## rhombohedral CuGeAsS [R3m, no. 160], free holes
r2SCAN+SOC results
remark: The undoped crystal's own electrons and holes change the coefficient by 10 μV/K or more up to 10²⁰ per cm³ at 300 K, up to 10²⁰ at 600 K and up to 10²¹ at 900 K, and the second set's often at heavier doping and lower temperature too. Those values, of which some even have their sign reversed, hang on the overlap, and on giving electrons and holes the same relaxation time. r2SCAN can close a real gap. HSE06 gives these bands a gap of 0.40 eV
thermopower S with 1e+18 carriers/cm³ at 600 K: -75 μV K⁻¹
thermopower S with 1e+19 carriers/cm³ at 600 K: -68 μV K⁻¹
thermopower S with 1e+20 carriers/cm³ at 600 K: 16 μV K⁻¹
thermopower S with 1e+21 carriers/cm³ at 600 K: 73 μV K⁻¹

## tetragonal Ga2TeS4 [I4/m, no. 87]
r2SCAN+rVV10 shifted to the HSE06 gap results
photon energy hν at the 1 per micron onset of direct absorption: 3.03 eV
calculated absorption edge offset above Eg: 0.45 eV
photon energy hν at the 10 per micron onset of direct absorption: 3.20 eV
α_dir(589 nm): 0.00 per μm
η_max of an ideal 0.5 μm thick solar cell (direct transitions only): 3.5 %

## hexagonal Ti2RhAl3 [P63/mmc, no. 194]
DFT (r2SCAN) results
g(EF): 0.44 per eV per atom

## monoclinic SrGe2F6 [C2/c, no. 15]
DFT (r2SCAN) results
average Bader charge of Sr: 1.76 e
average Bader charge of Ge: 1.49 e
average Bader charge of F: -0.79 e

## hexagonal Ti6NiGa2 [P-62m, no. 189]
DFT (r2SCAN) results
ρλ along the worst axis: 46.8 ×10⁻¹⁶ Ω m²

## triclinic C6H4F8N2O6 [P-1, no. 2]
G0W0+BSE results
ground-state direct-exciton binding energy: 5.283 eV
excitation energy of the lowest-lying bright excitonic state: 7.114 eV
BSE refractive index at 589 nm: 1.466

## orthorhombic La2YCuTe5 [Cmc21, no. 36]
DFT (r2SCAN) results
r²SCAN bandgap excluding SOC: 0.35 eV

## tetragonal Zr5Fe4Ir [P4/mmm, no. 123]
DFT (r2SCAN) results
reflectivity for light of wavelength 450 nm: 49 %
reflectivity for light of wavelength 550 nm: 50 %
reflectivity for light of wavelength 633 nm: 52 %
reflectivity for light of wavelength 650 nm: 52 %

## triclinic AuInSe2 [P-1, no. 2]
r2SCAN+rVV10 results
distance between the nearest gold and selenium atoms: 2.45 angstrom
distance between the nearest indium and selenium atoms: 2.60 angstrom

## tetragonal CaSbTe2F [P4/nmm, no. 129]
r2SCAN+rVV10 results
quasi-static Q_LSPR (−ε1/ε2) at 633 nm: 0.09
absorptance averaged over the solar spectrum in the opaque limit: 44 %
width of the photon-energy range with hyperbolic dispersion: 0.81 eV
mean imaginary dielectric constant ε₂ due to interband transitions at wavelengths of 800 to 2500 nm: 47

## orthorhombic K2LiInP2 [Ibam, no. 72]
r2SCAN+rVV10 results
Vzz at the P nucleus: -5.62 ×10²¹ V/m²
phosphorus electric field gradient (EFG) asymmetry parameter: 0.16

## RhFe3 [Pmmn]
DFT (LDA) results
net spin moment: 0.00 μB/atom
experiment: Fe0.75Rh0.25 (alloy): saturation moment per atom 2.39 μB (0 K)

## Li3AgH4 [Pmn21]
DFT (r2SCAN) results
mh* (∥ c): 0.44 m_e
mh* along b: 1.4 m_e
effective mass of holes in the a direction: 3.5 m_e

## Nb3Mo2Cu [P4/mmm]
DFT (r2SCAN) results
calculated bandgap energy: 0.00 eV

## monoclinic antimony telluroiodide [C2/m, no. 12], free holes
r2SCAN+SOC results
remark: The undoped crystal's own electrons and holes change the coefficient by 10 μV/K or more up to 10¹⁹ per cm³ at 900 K, and the second set's often at heavier doping and lower temperature too. Those values hang on the gap, and on giving electrons and holes the same relaxation time. r2SCAN usually makes a gap too narrow. HSE06 gives these bands a gap of 1.04 eV
peak τ-scaled power factor σS²/τ at 300 K under the constraint abs(S) ≥ 100 μV K⁻¹: 7.6 ×10¹⁰ W/(m K² s)

## Ba2Sn [Pnma], In on Sn's site, in the growth that favours it most
r2SCAN with HSE06 band edges results
formation energy at the VBM for charge state +2: 0.65 eV
formation energy at the VBM for charge state +1: 0.17 eV
formation energy at the VBM for charge state 0: 0.21 eV
formation energy at the VBM for charge state -1: 0.51 eV